Compound & Space group & System & Functional & Median heat-carrier MFP [nm] & Median heat-carrier speed [km s⁻¹] & Median relaxation time of heat-carrying phonons [ps] \\
\hline
chalcopyrite MgSiP2 & I-42d & at 600 K & r²SCAN & 83 & 4.0 & 16 \\
rhombohedral Ba2C6MgN6O6 & #148 & at T = 600 K & r²SCAN & 14 & 2.9 & 3.5 \\
ZnAs & Pbca & at 300 K & r²SCAN & 89 & 2.4 & 26 \\
2H delafossite copper(I) gallium oxide & - & at T = 300 K & r²SCAN & 150 & 3.8 & 31 \\